Q: What does r²SCAN+U give for CsLi2UBr6 [No. 15]?
A: The V_zz(Cs) is -6.72 ×10²¹ V/m², the EFG asymmetry (Cs) is 0.63, the magnitude of e²qQ/h at the Cs site is 0.557 MHz, the highest NQR transition frequency for Cs is 0.114 MHz, the V_zz(Li) is 0.028 ×10²¹ V/m² and the EFG asymmetry (Li) is 0.26.

Q: What does r²SCAN give for ScZr2Ti3N6 [C2/m]?
A: The V_zz(Sc) is -0.38 ×10²¹ V/m², the EFG asymmetry (Sc) is 0.37, the magnitude of e²qQ/h at the Sc site is 2.02 MHz, the highest NQR transition frequency for Sc is 0.426 MHz, the V_zz(Zr) is -0.82 ×10²¹ V/m² and the EFG asymmetry (Zr) is 0.64.

Q: What does r²SCAN give for Y3FeSi3 [No. 12]?
A: The V_zz(Fe) is -2.77 ×10²¹ V/m² and the EFG asymmetry (Fe) is 0.53.

Task: estimate the r²SCAN result for NbPdBi [No. 139].
Answer: V_zz(Nb) -7.45 ×10²¹ V/m², EFG asymmetry (Nb) 0.05, magnitude of e²qQ/h at the Nb site 57.6 MHz, highest NQR transition frequency for Nb 9.60 MHz, V_zz(Pd) 0.67 ×10²¹ V/m² and EFG asymmetry (Pd) 0.00

Task: estimate the r²SCAN+rVV10 result for CaY4Te5 [I4/m].
Answer: V_zz(Ca) -0.41 ×10²¹ V/m², EFG asymmetry (Ca) 0.00, magnitude of e²qQ/h at the Ca site 0.400 MHz, highest NQR transition frequency for Ca 0.086 MHz, V_zz(Y) -0.45 ×10²¹ V/m² and EFG asymmetry (Y) 0.02

Task: estimate the r²SCAN+rVV10 result for C6H6Br2Cl2CuN4 [No. 15].
Answer: V_zz(Cu) -7.37 ×10²¹ V/m², EFG asymmetry (Cu) 0.38, magnitude of e²qQ/h at the Cu site 39.2 MHz, highest NQR transition frequency for Cu 20.1 MHz, V_zz(Br) 25.8 ×10²¹ V/m² and EFG asymmetry (Br) 0.43

Q: What does r²SCAN+rVV10 give for Ba4BiAs2 [No. 122]?
A: The V_zz(Ba) is -6.70 ×10²¹ V/m², the EFG asymmetry (Ba) is 0.56, the magnitude of e²qQ/h at the Ba site is 38.3 MHz, the highest NQR transition frequency for Ba is 20.1 MHz, the V_zz(Bi) is 1.80 ×10²¹ V/m² and the EFG asymmetry (Bi) is 0.00.

Task: estimate the r²SCAN+rVV10 result for Y3Ag3ZrSe8 [R-3m].
Answer: V_zz(Ag) -0.92 ×10²¹ V/m², EFG asymmetry (Ag) 0.39, V_zz(Y) 1.54 ×10²¹ V/m², EFG asymmetry (Y) 0.33, V_zz(Zr) 0.35 ×10²¹ V/m² and EFG asymmetry (Zr) 0.00

Q: What does r²SCAN give for Ti5NbSn3 [P63/mcm]?
A: The V_zz(Nb) is -5.28 ×10²¹ V/m², the EFG asymmetry (Nb) is 0.00, the magnitude of e²qQ/h at the Nb site is 40.9 MHz, the highest NQR transition frequency for Nb is 6.81 MHz, the V_zz(Sn) is 3.32 ×10²¹ V/m² and the EFG asymmetry (Sn) is 0.23.

Task: estimate the r²SCAN+rVV10 result for PtP2S6 [C2].
Answer: V_zz(P) -1.08 ×10²¹ V/m² and EFG asymmetry (P) 0.23

Task: estimate the r²SCAN result for Zr5TiPd4 [P4/mmm].
Answer: V_zz(Ti) 3.23 ×10²¹ V/m², EFG asymmetry (Ti) 0.00, magnitude of e²qQ/h at the Ti site 19.3 MHz and highest NQR transition frequency for Ti 4.14 MHz

Task: estimate the r²SCAN+U result for BaYNiO4 [I4mm].
Answer: V_zz(Ba) -2.11 ×10²¹ V/m², EFG asymmetry (Ba) 0.00, magnitude of e²qQ/h at the Ba site 12.0 MHz, highest NQR transition frequency for Ba 6.01 MHz, V_zz(Y) -9.75 ×10²¹ V/m² and EFG asymmetry (Y) 0.00

Q: What does r²SCAN give for NaAsP2O8 [No. 12]?
A: The V_zz(Na) is -1.56 ×10²¹ V/m², the EFG asymmetry (Na) is 0.24, the magnitude of e²qQ/h at the Na site is 3.92 MHz, the highest NQR transition frequency for Na is 1.98 MHz, the V_zz(As) is 2.83 ×10²¹ V/m² and the EFG asymmetry (As) is 0.10.

Task: estimate the r²SCAN result for La4AlSnO [No. 63].
Answer: V_zz(Al) -0.76 ×10²¹ V/m², EFG asymmetry (Al) 0.70, magnitude of e²qQ/h at the Al site 2.71 MHz, highest NQR transition frequency for Al 0.754 MHz, V_zz(Sn) -5.69 ×10²¹ V/m² and EFG asymmetry (Sn) 0.80

Task: estimate the r²SCAN+rVV10 result for La6Ir2Te3Se [No. 12].
Answer: V_zz(Se) -1.29 ×10²¹ V/m² and EFG asymmetry (Se) 0.61

Task: estimate the r²SCAN+U result for Mg3Ni3PdO8 [R-3m].
Answer: V_zz(Mg) 0.32 ×10²¹ V/m², EFG asymmetry (Mg) 0.86, magnitude of e²qQ/h at the Mg site 1.54 MHz, highest NQR transition frequency for Mg 0.415 MHz, V_zz(Ni) 0.61 ×10²¹ V/m² and EFG asymmetry (Ni) 0.15

Task: estimate the r²SCAN+U result for NiFeV4O12 [No. 5].
Answer: V_zz(Ni) 2.12 ×10²¹ V/m², EFG asymmetry (Ni) 0.08, magnitude of e²qQ/h at the Ni site 8.29 MHz, highest NQR transition frequency for Ni 4.15 MHz, V_zz(Fe) 18.8 ×10²¹ V/m² and EFG asymmetry (Fe) 0.34

Q: What does r²SCAN give for Ba3Bi2MgO9 [P-3m1]?
A: The V_zz(Bi) is 9.26 ×10²¹ V/m², the EFG asymmetry (Bi) is 0.00, the magnitude of e²qQ/h at the Bi site is 94.5 MHz, the highest NQR transition frequency for Bi is 15.8 MHz, the V_zz(Mg) is -0.06 ×10²¹ V/m² and the EFG asymmetry (Mg) is 0.00.

Task: estimate the r²SCAN+rVV10 result for CoPtTe4 [No. 12].
Answer: V_zz(Co) 2.41 ×10²¹ V/m², EFG asymmetry (Co) 0.44, magnitude of e²qQ/h at the Co site 24.4 MHz and highest NQR transition frequency for Co 5.13 MHz

Task: estimate the r²SCAN result for LiRa2AtO6 [No. 225].
Answer: V_zz(Li) 0.00 ×10²¹ V/m², V_zz(Ra) 0.00 ×10²¹ V/m², V_zz(At) 0.00 ×10²¹ V/m², V_zz(O) 14.3 ×10²¹ V/m², EFG asymmetry (O) 0.00 and magnitude of e²qQ/h at the O site 8.85 MHz

Q: What does r²SCAN give for La6ZnGe [I4/mmm]?
A: The V_zz(Zn) is -1.80 ×10²¹ V/m², the EFG asymmetry (Zn) is 0.00, the magnitude of e²qQ/h at the Zn site is 5.30 MHz, the highest NQR transition frequency for Zn is 1.59 MHz, the V_zz(Ge) is -1.35 ×10²¹ V/m² and the EFG asymmetry (Ge) is 0.00.

Q: What does r²SCAN give for CaAlNbO5 [No. 15]?
A: The V_zz(Ca) is 5.68 ×10²¹ V/m², the EFG asymmetry (Ca) is 0.28, the magnitude of e²qQ/h at the Ca site is 5.60 MHz, the highest NQR transition frequency for Ca is 1.19 MHz, the V_zz(Al) is 0.93 ×10²¹ V/m² and the EFG asymmetry (Al) is 0.64.

Task: estimate the r²SCAN result for LaCo2SbN [Cmcm].
Answer: V_zz(La) -9.38 ×10²¹ V/m², EFG asymmetry (La) 0.68, magnitude of e²qQ/h at the La site 46.7 MHz, highest NQR transition frequency for La 9.53 MHz, V_zz(Co) 1.90 ×10²¹ V/m² and EFG asymmetry (Co) 0.37

Q: What does r²SCAN+rVV10 give for Y6CN2 [C2/m]?
A: The V_zz(C) is 0.52 ×10²¹ V/m², the EFG asymmetry (C) is 0.62, the V_zz(N) is -0.39 ×10²¹ V/m², the EFG asymmetry (N) is 0.73, the magnitude of e²qQ/h at the N site is 0.191 MHz and the highest NQR transition frequency for N is 0.178 MHz.

Q: What does r²SCAN give for Ca2LaAgF8 [No. 139]?
A: The V_zz(La) is -8.98 ×10²¹ V/m², the EFG asymmetry (La) is 0.00, the magnitude of e²qQ/h at the La site is 44.7 MHz, the highest NQR transition frequency for La is 9.58 MHz, the V_zz(F) is -0.22 ×10²¹ V/m² and the EFG asymmetry (F) is 0.91.

Task: estimate the r²SCAN result for Ca4Rh [No. 141].
Answer: V_zz(Ca) -2.09 ×10²¹ V/m², EFG asymmetry (Ca) 0.38, magnitude of e²qQ/h at the Ca site 2.06 MHz, highest NQR transition frequency for Ca 0.435 MHz, V_zz(Rh) -5.54 ×10²¹ V/m² and EFG asymmetry (Rh) 0.00

Task: estimate the r²SCAN result for Mg2Pd3Ga9 [No. 15].
Answer: V_zz(Mg) 1.27 ×10²¹ V/m², EFG asymmetry (Mg) 0.92, magnitude of e²qQ/h at the Mg site 6.12 MHz and highest NQR transition frequency for Mg 1.64 MHz

Task: estimate the r²SCAN result for Sc11Cu4In9 [Cmmm].
Answer: V_zz(Cu) 0.40 ×10²¹ V/m², EFG asymmetry (Cu) 0.80, magnitude of e²qQ/h at the Cu site 2.15 MHz and highest NQR transition frequency for Cu 1.18 MHz

Q: What does r²SCAN+rVV10 give for Ti2SbS6 [No. 12]?
A: The V_zz(Ti) is -1.54 ×10²¹ V/m², the EFG asymmetry (Ti) is 0.04, the magnitude of e²qQ/h at the Ti site is 9.22 MHz, the highest NQR transition frequency for Ti is 1.98 MHz, the V_zz(Sb) is 2.37 ×10²¹ V/m² and the EFG asymmetry (Sb) is 0.32.

Q: What does r²SCAN give for ZrTi12Sn3 [No. 47]?
A: The V_zz(Zr) is 3.95 ×10²¹ V/m², the EFG asymmetry (Zr) is 0.94, the magnitude of e²qQ/h at the Zr site is 16.8 MHz and the highest NQR transition frequency for Zr is 4.49 MHz.

Q: What does r²SCAN+rVV10 give for C18H24N10O12Zn [No. 2]?
A: The V_zz(Zn) is -2.94 ×10²¹ V/m², the EFG asymmetry (Zn) is 0.31, the magnitude of e²qQ/h at the Zn site is 8.67 MHz and the highest NQR transition frequency for Zn is 2.55 MHz.

Q: What does r²SCAN give for YNi9Cu2 [No. 127]?
A: The V_zz(Y) is -3.37 ×10²¹ V/m², the EFG asymmetry (Y) is 0.00, the V_zz(Cu) is 0.97 ×10²¹ V/m², the EFG asymmetry (Cu) is 0.85, the magnitude of e²qQ/h at the Cu site is 5.15 MHz and the highest NQR transition frequency for Cu is 2.87 MHz.